Cs2NaGdP2 [No. 72] by r2SCAN+rVV10 → mean field temperature 10 K, Curie Weiss temperature 10 K, magnon bandwidth 1.5 meV
Na2Cu(CO3)(SO4) [No. 11] by r2SCAN+U → mean field temperature 4.4 K, Curie Weiss temperature 4.4 K, magnon bandwidth 4.6 meV
HfZrAu4 [P4/mmm] by r²SCAN → mean field temperature 128 K, Curie Weiss temperature 128 K
YFeF5 [No. 15] by r2SCAN+U → mean field temperature 8.7 K, Curie Weiss temperature -8.7 K, magnon bandwidth 1.1 meV, fastest magnon speed 0.64 km/s
Tl2TcBr5Cl [I4mm] by r2SCAN+rVV10 → mean field temperature 34 K, Curie Weiss temperature -98 K, magnon bandwidth 11 meV, fastest magnon speed 8.6 km/s, slowest magnon speed 1.0 km/s
NiPSe3 [C2/m] by r²SCAN → mean field temperature 247 K, Curie Weiss temperature -166 K, fastest magnon speed 47 km/s
CrMn [No. 221] by r²SCAN → mean field temperature 2220 K, Curie Weiss temperature -4260 K, magnon bandwidth 545 meV
AgMn(SeO4)2 [C2/m] by r²SCAN → mean field temperature 39 K, Curie Weiss temperature -40 K, magnon bandwidth 5.2 meV, fastest magnon speed 4.3 km/s
Ba4Co2S4I5 [No. 87] by r²SCAN → mean field temperature 629 K, Curie Weiss temperature -237 K, magnon bandwidth 253 meV, spin wave stiffness 101 meV Å², exchange stiffness 0.08 pJ/m
SrRhO3 [No. 63] by r²SCAN → mean field temperature 294 K, Curie Weiss temperature 294 K, magnon bandwidth 314 meV